When C3H9ClSi in P21/m is calculated with HSE06+D3, the cell volume V (28 atoms) is 313.1 Å³.